We ran r²SCAN on hexagonal ZrCu2Zn3 (space group P6_3/mmc) and found that its electrons per atom (filled shells, Zr 4d) is 3.6, its band centre from the Fermi level (filled shells, Zr 4d) is -2.11 eV, its electrons per atom (filled shells, Cu 3d) is 9.7, its band centre from the Fermi level (filled shells, Cu 3d) is -3.44 eV, its electrons per atom (filled shells, Zn 3d) is 10 and its band centre from the Fermi level (filled shells, Zn 3d) is -7.53 eV.

When rhombohedral CuGaW2O6 (space group R3) (biaxial ε∥ = +1.6%, (0001) plane) is calculated with GGA-PBEsol (remark: without LO-TO splitting), the top optical phonon is 628 cm⁻¹.

When monoclinic Sr2Pt2Bi3 (space group C2/m) is calculated with r²SCAN+rVV10, the resistivity times mean free path along worst axis is 28.6 ×10⁻¹⁶ Ω m².

We ran r²SCAN on cubic Mg6SnO8 (space group Fm-3m) and found that its rms displacement along one axis at 298 K (Mg) is 0.071 Å, its rms displacement along one axis at 298 K (Sn) is 0.051 Å and its rms displacement along one axis at 298 K (O) is 0.067 Å.

When tetragonal Sr5SbP2 (space group I4/mcm) is calculated with r²SCAN+rVV10, the shear modulus is 28.1 GPa, the Young's modulus is 67.6 GPa, the Poisson ratio is 0.20, the density is 4.04 g/cm³, the hydrostatic bulk modulus is 37.5 GPa and the universal anisotropy index is 0.08.

We ran GGA-PBEsol on orthorhombic Cs3RbIr2Cl2Br10 (space group Pmm2) and found that its volume is 31.4 Å³ per atom.

We ran HSE on orthorhombic HgSiS (space group Pmn2_1) (remark: doubtful: it relaxed to a cell whose proportions differ from the given one's by over 8%) and found that its bulk modulus is 17 GPa.

We ran r²SCAN on orthorhombic Y2WO6 (yttrium oxytungstate) (space group P2_12_12_1) and found that its mean Bader charge (Y) is 2.29 e, its mean Bader charge (W) is 3.14 e and its mean Bader charge (O) is -1.29 e.

When monoclinic Ca5Mn4O9 (space group Cm) (temperature: 300 K) is calculated with r²SCAN+U, the lattice thermal conductivity is 3.5 W/(m K), the isotopically pure lattice thermal conductivity is 3.5 W/(m K), the lattice thermal conductivity in 100 nm grains is 2.6 W/(m K), the lattice thermal diffusivity is 1.3 mm²/s, the isochoric heat capacity is 2.82 MJ/(m³ K) and the heat capacity weighted anharmonic linewidth percent of frequency is 4.3.

We ran LDA on TaV5W2 (space group I4/mmm) and found that its calculated band gap is 0.00 eV.

When rhombohedral K3Na3PbI8 (space group R-3m) is calculated with r²SCAN+rVV10, the nearest neighbours (Na–I) is 3.22 Å, the nearest neighbours (Pb–I) is 3.25 Å and the nearest neighbours (K–I) is 3.46 Å.

We ran r²SCAN on a (0001)-oriented trigonal LaMgPd2Ge2 surface (space group P-3m1) (terminated by half a layer of La, with Ge beneath) and found that its work function is 2.06 eV.

When orthorhombic PrSi (praseodymium monosilicide) (space group Pnma) is calculated with r²SCAN, the wavelength (dip in reflectance) is 420 nm and the reflectance (dip in reflectance) is 43 %.

When free holes in monoclinic CaGeSe2 (space group Pm) is calculated with r²SCAN + spin-orbit coupling (remark: The undoped crystal's own electrons and holes change the coefficient by 10 μV/K or more up to 10¹⁸ per cm³ at 900 K, and the second set's often at heavier doping and lower temperature too. Those values hang on the gap, and on giving electrons and holes the same relaxation time. r2SCAN usually makes a gap too narrow. HSE06 gives these bands a gap of 1.05 eV), the highest power factor over relaxation time (300 K) is 8.9 ×10¹⁰ W/(m K² s), the highest power factor over relaxation time (600 K) is 28 ×10¹⁰ W/(m K² s) and the highest power factor over relaxation time (900 K) is 57 ×10¹⁰ W/(m K² s).

When rhombohedral Ho6OsO12 (space group R-3) is calculated with r²SCAN+rVV10, the density is 9.13 g/cm³ and the energy above competing phases is -27 meV/atom.

We ran r²SCAN+U+rVV10 on monoclinic K2Mn3Cl8 (space group C2/m) (temperature: 300 K) and found that its lattice thermal conductivity (a) is 1.1 W/(m K), its lattice thermal conductivity (b) is 1.2 W/(m K) and its lattice thermal conductivity (c) is 1.5 W/(m K).

When Sr6Ca2MnFe7O24 (space group Cmm2) is calculated with r²SCAN+U, the states at the Fermi level is 0.11 per eV per atom.

When Mg2Pt3Au3 (space group Pmmm) is calculated with r²SCAN, the elastic constant (C11) is 228 GPa, the elastic constant (C12) is 135 GPa, the elastic constant (C13) is 141 GPa, the elastic constant (C22) is 223 GPa, the elastic constant (C23) is 136 GPa and the elastic constant (C33) is 220 GPa.

We ran r²SCAN+rVV10 with HSE06 band edges on a P antisite on the Sn site in chalcopyrite cadmium tin phosphide (space group I-42d) (remark: further charges may be stable) and found that its transition level above valence band (+1/0) is 1.19 eV and its transition level below conduction band (+1/0) is 0.01 eV.

When W2V2S5Te3 (space group Pm) (-1.5% biaxial strain in the (100) plane) is calculated with r²SCAN+D3(BJ), the calculated band gap is 0.00 eV.

When RbLaO2 (space group R-3m) (at 300 K) is calculated with r²SCAN, the frequency below which heat is carried in 100 nm grains (50%) is 86 cm-1 and the frequency below which heat is carried in 100 nm grains (90%) is 189 cm-1.

We ran r²SCAN + spin-orbit coupling on tetragonal Cu2MgTiSe4 (space group I-42m) (remark: The undoped crystal's own electrons and holes change the coefficient by 10 μV/K or more up to 10¹⁸ per cm³ at 600 K and up to 10¹⁹ at 900 K, and the second set's often at heavier doping and lower temperature too. Those values hang on the gap, and on giving electrons and holes the same relaxation time. r2SCAN usually makes a gap too narrow. HSE06 gives these bands a gap of 1.71 eV) and found that its undoped conductivity over relaxation time (a, 600 K) is 0.0019 ×10¹⁸ per Ω m s, its undoped conductivity over relaxation time (a, 900 K) is 0.062 ×10¹⁸ per Ω m s, its undoped conductivity over relaxation time (c, 600 K) is 0.0025 ×10¹⁸ per Ω m s and its undoped conductivity over relaxation time (c, 900 K) is 0.067 ×10¹⁸ per Ω m s.

When olivine-type NaGdGeO4 is calculated with HSE, the calculated band gap is 5.42 eV.

When monoclinic Mg2PbSeS2 (space group C2/m) is calculated with r²SCAN, the hole mass (harmonic mean over directions) is 0.412 m_e, the highest zone-centre vibration of the computed cell is 332.0 cm⁻¹ and the energy of mixing from Mg2PbS3 and Mg2PbSe3 in the P-3m1 structure is 6.226 meV/atom.